Computed values

compound, space group, method, result
Ca2Au4GaGe3, P-4m2, PET-OMat-S (machine-learned potential), unit cell volume 211.3 Å³; number of formula units Z 1; volume per atom 21.13 Å³
cubic MnFe7, Im-3m, r2SCAN meta-GGA, unit cell volume (Z = 2) 193.9 Å³; volume per atom 12.12 Å³